Computed values

Crystal, Symmetry, Functional, Result
AuGeBi, P3m1, HSE03+SOC, unit cell volume (3 atoms) 73.26 Å³; volume per atom 24.42 Å³
Sc3Co2Ge2Si, Cmcm, DFT (PBE), cell volume V 524.2 Å³; number of formula units Z 4; volume per atom 16.38 Å³
Sn3SiGe2O12, P2, DFT (PBE), unit-cell volume (Z = 1) 305.3 Å³; volume per atom 16.96 Å³
NiAs-type PtSn, -, r2SCAN meta-GGA, unit cell volume (Z = 2) 81.43 Å³; volume per atom 20.36 Å³
Mn5Ga6, C2/m, r2SCAN meta-GGA, conventional cell volume (Z = 2) 330.7 Å³; volume per atom 15.03 Å³
Pt4Cu3Sn, I4/mmm, HSE06 hybrid DFT, conventional cell volume (16 atoms) 231.5 Å³
PtPd2Ni3Si3, Amm2, DFT (PBE), unit cell volume (Z = 2) 230.8 Å³; volume per atom 12.82 Å³
CN, Pnnm, PET-OMAD-S (machine-learned potential), unit cell volume (Z = 4) 49.31 Å³; volume per atom 6.163 Å³
HfPt2Ni, I4/mmm, DFT (PBEsol), conventional cell volume 119.2 Å³; number of formula units Z 2
RbLiHgTe, F-43m, PET-OMat-S (machine-learned potential), volume of the unit cell 528.6 Å³; number of formula units Z 4
C12H8AgN5O3, C2, PET-OMat-S+D3(BJ) (machine-learned potential), unit cell volume (58 atoms) 625.7 Å³; volume per atom 10.79 Å³
ZrNb2Te6, C2/m, rev-vdW-DF2, unit cell volume (18 atoms) 491.8 Å³